DFT results

compound  symmetry  method  result  measured
NiPdSi2  Pmc21, #26  r2SCAN  shear elastic modulus 77 GPa; E 201 GPa  -
LaIr3B2  P6/mmm  r2SCAN  shear elastic modulus 115 GPa; E 299 GPa; Poisson's ratio ν 0.30; ρ_calc 14.7 g/cm^3; bulk modulus 244 GPa; universal anisotropic index 1.2  -
GdBi2O4Br  P4/mmm, #123  r2SCAN  shear elastic modulus 39.8 GPa; E 101 GPa; Poisson's ratio ν 0.27; ρ_calc 8.43 g/cm^3; bulk modulus 65.1 GPa; universal anisotropic index 1.6  -
MgAuO2  Cmmm, #65  r2SCAN  shear elastic modulus 59.3 GPa; E 157 GPa; Poisson's ratio ν 0.32; ρ_calc 8.77 g/cm^3; bulk modulus 145 GPa; universal anisotropic index 2.7  -
Co2MnAl  Fm-3m  r2SCAN  shear elastic modulus 118 GPa; E 295 GPa  -
LiYCu2O4  I4/mmm  r2SCAN+U  shear elastic modulus 68 GPa; E 178 GPa  -
NaSrYH6  P3, #143  r2SCAN  shear elastic modulus 32.7 GPa; E 77.6 GPa; Poisson's ratio ν 0.19; ρ_calc 3.03 g/cm^3; bulk modulus 41.4 GPa; universal anisotropic index 0.08  -
Sr2ZnGa4Ge3  P-4m2, #115  r2SCAN  shear elastic modulus 25.0 GPa; E 65.6 GPa; Poisson's ratio ν 0.31; ρ_calc 5.72 g/cm^3; bulk modulus 57.9 GPa; universal anisotropic index 1.7  -
CdMnO3  Pnma  r2SCAN+U  shear elastic modulus 104 GPa; E 265 GPa  -
Mg2In5  P4/mbm, #127  r2SCAN  shear elastic modulus 15.4 GPa; E 41.5 GPa; Poisson's ratio ν 0.35; ρ_calc 6.05 g/cm^3; bulk modulus 44.6 GPa; universal anisotropic index 0.91  -
Pt2Cu3  C2/m, #12  r2SCAN  shear elastic modulus 55.0 GPa; E 151 GPa; Poisson's ratio ν 0.38; ρ_calc 14.6 g/cm^3; bulk modulus 203 GPa; universal anisotropic index 1.3  -
BaHf4Te8  R-3m, #166  r2SCAN+rVV10  shear elastic modulus 18.7 GPa; E 46.2 GPa; Poisson's ratio ν 0.23; ρ_calc 6.76 g/cm^3; bulk modulus 26.6 GPa; universal anisotropic index 1.7  -
Pd15P2  R-3, #148  r2SCAN+rVV10  shear elastic modulus 30 GPa; E 85 GPa  -
LaNbO4  I41/amd, #141  r2SCAN+rVV10  shear elastic modulus 35 GPa; E 95 GPa  -
TlRh2O4  Pmmn, #59  r2SCAN  shear elastic modulus 29 GPa; E 77 GPa  -
SrYPd2In4  Amm2, #38  r2SCAN  shear elastic modulus 30.0 GPa; E 79.0 GPa; Poisson's ratio ν 0.32; ρ_calc 7.60 g/cm^3; bulk modulus 71.2 GPa; universal anisotropic index 0.97  -
MnPt2Te6  C2/m  r2SCAN+rVV10  shear elastic modulus 14.9 GPa; E 39.4 GPa; Poisson's ratio ν 0.32; ρ_calc 8.23 g/cm^3; bulk modulus 32.9 GPa; universal anisotropic index 3.4  -
Ca2NI  P63/mmc, #194  r2SCAN+rVV10  shear elastic modulus 38 GPa; E 94 GPa  -
Cs3BAs2  C2/c, #15  r2SCAN+rVV10  shear elastic modulus 7.1 GPa; E 18.5 GPa; Poisson's ratio ν 0.31; ρ_calc 4.04 g/cm^3; bulk modulus 16.3 GPa; universal anisotropic index 0.42  Cs3BAs2 (monoclinic): density 3.929 g/cm³ (single crystal, X-ray density)
Rb2CoAgH6  P-3m1, #164  r2SCAN  shear elastic modulus 12.3 GPa; E 31.6 GPa; Poisson's ratio ν 0.28; ρ_calc 3.77 g/cm^3; bulk modulus 22.3 GPa; universal anisotropic index 5.5  -
La2Pt7Ga12  P-6  r2SCAN  shear elastic modulus 41.3 GPa; E 112 GPa; Poisson's ratio ν 0.35; ρ_calc 11.3 g/cm^3; bulk modulus 125 GPa; universal anisotropic index 0.10  -
BeP2O6  P21/c, #14  r2SCAN  shear elastic modulus 42.8 GPa; E 99.7 GPa; Poisson's ratio ν 0.17; ρ_calc 2.65 g/cm^3; bulk modulus 40.1 GPa; universal anisotropic index 1.9  -
Ba3Zn2Al4  C2/m  r2SCAN  shear elastic modulus 21.3 GPa; E 53.4 GPa; Poisson's ratio ν 0.25; ρ_calc 4.12 g/cm^3; bulk modulus 35.7 GPa; universal anisotropic index 0.88  -
Ca4MgPd5  P4/mmm, #123  r2SCAN  shear elastic modulus 23.8 GPa; E 63.6 GPa; Poisson's ratio ν 0.34; ρ_calc 5.85 g/cm^3; bulk modulus 65.7 GPa; universal anisotropic index 0.53  -